DFT results

Q: What does DFT (PBEsol) give for Cu2GaSbSe4 in I-42m?
A: The formation energy is -0.22 eV/atom.

Task: estimate the PET-OMAD-S (machine-learned potential) result for Mo2GaC in P-6m2.
Answer: formation energy -0.16 eV/atom

Q: What does DFT (r2SCAN) give for Ni12IrZn3 in P4/mmm?
A: The formation energy is -0.08 eV/atom.

Q: What does DFT (r2SCAN) give for Cs2MgSn in Cmcm?
A: The formation energy is -0.25 eV/atom.

Task: estimate the PET-OMat (a learned potential that was trained on PBE), at its own relaxed structure and not DFT's result for tolbachite (CuCl2) in C2/m.
Answer: formation energy -0.50 eV/atom
As measured, CuCl2 (C2/m) has a formation enthalpy of -220.1 kJ/mol (298 K).

Q: What does DFT (r2SCAN) give for Nd4Os6O19 in I23?
A: The formation energy is -2.03 eV/atom.

Task: estimate the r²SCAN+U result for Rb2SrV3F12 in C2/m.
Answer: formation energy -3.35 eV/atom

Q: What does DFT (PBEsol) give for LaY2RhPd2In3 in Amm2?
A: The formation energy is -0.81 eV/atom.

Task: estimate the r²SCAN+rVV10 result for P2H in C2/m.
Answer: formation energy 0.00 eV/atom
Experiment gives P4H2 (phase not stated) a formation enthalpy of 28.84 kJ/mol (298 K).

Task: estimate the r²SCAN+rVV10 result for C6H6BrNO in P21/c.
Answer: formation energy -0.05 eV/atom

Task: estimate the DFT (r2SCAN) result for ThZnPN in R-3m.
Answer: formation energy -1.35 eV/atom

Task: estimate the DFT (PBEsol) result for Ta2GeSi3 in P4mm.
Answer: formation energy -0.44 eV/atom

Task: estimate the DFT-LDA result for ScTa2Ga4 in I4/mmm (remark: doubtful: it includes the strain energy of another functional's geometry).
Answer: formation energy -0.40 eV/atom

Task: estimate the r²SCAN+rVV10 result for MgGa2As2 in R-3m.
Answer: formation energy -0.42 eV/atom

Q: What does TM give for double perovskite Cs2NaScBr6 in Fm-3m?
A: The formation energy is -2.02 eV/atom.

Q: What does PET-OMat-S (machine-learned potential) give for Sr5Ca3N4Se in Cm?
A: The formation energy is -0.82 eV/atom.

Q: What does r²SCAN+rVV10 give for Sr4Pt2Bi5 in P2/m?
A: The formation energy is -0.81 eV/atom.

Task: estimate the DFT (r2SCAN) result for V4NiGaC2 in P-6m2.
Answer: formation energy -0.47 eV/atom

Task: estimate the r²SCAN+rVV10 result for BiIn2S4 in Imma.
Answer: formation energy -0.55 eV/atom

Q: What does DFT (r2SCAN) give for Mg2RuIn in P63/mmc?
A: The formation energy is -0.09 eV/atom.

Q: What does DFT (r2SCAN) give for Ba4Sn2As5 in P2/m?
A: The formation energy is -0.86 eV/atom.

Task: estimate the r²SCAN+rVV10 result for Ti5Sn3O in P63/mcm.
Answer: formation energy -0.97 eV/atom

Q: What does DFT (r2SCAN) give for alpha-CsSO2F?
A: The formation energy is -1.92 eV/atom.

Task: estimate the DFT (PBEsol) result for FrRbMnF5 in Pmmm.
Answer: formation energy -2.67 eV/atom

Task: estimate the PBEsol+D3(BJ) result for CsPS3 in Immm (remark: doubtful: it relaxed to a cell whose proportions differ from the given one's by over 8%).
Answer: formation energy -0.84 eV/atom

Q: What does SevenNet-0 (machine-learned potential) give for AlGa2PO7 in Cm?
A: The formation energy is -2.29 eV/atom.

Q: What does DFT (r2SCAN) give for Sr2Ga3Si in P-6m2?
A: The formation energy is -0.57 eV/atom.

Task: estimate the DFT (r2SCAN) result for Sr2ZrRuO6 in Fm-3m.
Answer: formation energy -2.81 eV/atom

Q: What does DFT (r2SCAN) give for AgAu4Sb in Cmmm?
A: The formation energy is 0.05 eV/atom.

Task: estimate the DFT (r2SCAN) result for Ca3Ag2Ge4 in C2/m.
Answer: formation energy -0.50 eV/atom

Q: What does DFT (r2SCAN) give for Sr3La2Al2O7(O2)2 in I4/mmm?
A: The formation energy is -3.01 eV/atom.

Task: estimate the SevenNet-l3i5 (machine-learned potential) result for WV2C2 in R-3m.
Answer: formation energy -0.14 eV/atom